Calculated properties

Task: estimate the r2SCAN result for La2NiAl7 (No. 109).
Answer: free-carrier plasma energy without interband screening 3.16 eV, smallest principal Drude plasma energy ħω_p 2.72 eV, position of the lowest plasmon resonance 13.73 eV, −ε1/ε2 at 633 nm 0.11, solar absorptance of an opaque sample 39 % and visible light transmittance of a 10 nm film 20 %

Task: estimate the r2SCAN result for Ca4MgGa (No. 15).
Answer: free-carrier plasma energy without interband screening 2.89 eV, smallest principal Drude plasma energy ħω_p 2.04 eV, position of the lowest plasmon resonance 9.73 eV, −ε1/ε2 at 633 nm 1.3, solar absorptance of an opaque sample 30 % and visible light transmittance of a 10 nm film 53 %

Task: estimate the r2SCAN result for LaNi2Ga2 (No. 129).
Answer: free-carrier plasma energy without interband screening 4.13 eV, smallest principal Drude plasma energy ħω_p 2.73 eV, position of the lowest plasmon resonance 13.39 eV, −ε1/ε2 at 633 nm 0.44, solar absorptance of an opaque sample 37 % and visible light transmittance of a 10 nm film 31 %

Task: estimate the r2SCAN result for Sc2NiIr (Fm-3m).
Answer: free-carrier plasma energy without interband screening 5.60 eV, position of the lowest plasmon resonance 13.02 eV, −ε1/ε2 at 633 nm 0.41, solar absorptance of an opaque sample 42 %, visible light transmittance of a 10 nm film 50 % and average interband contribution to Im(ε) in the 800–2500 nm range 31

Q: What does r2SCAN give for NiPdZnGa (F-43m)?
A: The free-carrier plasma energy without interband screening is 7.37 eV, the position of the lowest plasmon resonance is 13.80 eV, the −ε1/ε2 at 633 nm is 0.59, the solar absorptance of an opaque sample is 34 %, the visible light transmittance of a 10 nm film is 42 % and the average interband contribution to Im(ε) in the 800–2500 nm range is 6.3.

Q: What does r2SCAN give for NbIn2 (P4/mmm)?
A: The free-carrier plasma energy without interband screening is 4.31 eV, the smallest principal Drude plasma energy ħω_p is 1.97 eV, the position of the lowest plasmon resonance is 14.15 eV, the solar absorptance of an opaque sample is 46 %, the visible light transmittance of a 10 nm film is 24 % and the width of the energy range where the principal components of Re ε differ in sign is 0.21 eV.

Task: estimate the r2SCAN result for AgAu2Al2 (No. 2).
Answer: free-carrier plasma energy without interband screening 5.65 eV, smallest principal Drude plasma energy ħω_p 5.03 eV, position of the lowest plasmon resonance 11.77 eV, −ε1/ε2 at 633 nm 0.28, solar absorptance of an opaque sample 32 % and visible light transmittance of a 10 nm film 18 %

Task: estimate the r2SCAN result for Zr4AlC2Se (No. 187).
Answer: free-carrier plasma energy without interband screening 3.01 eV, smallest principal Drude plasma energy ħω_p 1.93 eV, position of the lowest plasmon resonance 18.84 eV, solar absorptance of an opaque sample 50 %, visible light transmittance of a 10 nm film 32 % and width of the energy range where the principal components of Re ε differ in sign 0.00 eV

Q: What does r2SCAN give for Pd2AuSb (No. 123)?
A: The free-carrier plasma energy without interband screening is 5.55 eV, the smallest principal Drude plasma energy ħω_p is 5.29 eV, the position of the lowest plasmon resonance is 13.01 eV, the −ε1/ε2 at 633 nm is 0.40, the solar absorptance of an opaque sample is 36 % and the visible light transmittance of a 10 nm film is 24 %.

Task: estimate the r2SCAN result for YAu4Al3 (P4/mmm).
Answer: free-carrier plasma energy without interband screening 6.08 eV, smallest principal Drude plasma energy ħω_p 5.09 eV, position of the lowest plasmon resonance 10.80 eV, −ε1/ε2 at 633 nm 0.77, solar absorptance of an opaque sample 27 % and visible light transmittance of a 10 nm film 28 %

Q: What does r2SCAN give for Sr2PdZnGa2 (No. 72)?
A: The free-carrier plasma energy without interband screening is 3.17 eV, the smallest principal Drude plasma energy ħω_p is 2.18 eV, the position of the lowest plasmon resonance is 11.00 eV, the −ε1/ε2 at 633 nm is 0.28, the solar absorptance of an opaque sample is 40 % and the visible light transmittance of a 10 nm film is 31 %.

Q: What does r2SCAN give for Ti8Zn (No. 139)?
A: The free-carrier plasma energy without interband screening is 1.98 eV, the smallest principal Drude plasma energy ħω_p is 1.88 eV, the position of the lowest plasmon resonance is 16.74 eV, the −ε1/ε2 at 633 nm is 0.11, the solar absorptance of an opaque sample is 40 % and the visible light transmittance of a 10 nm film is 22 %.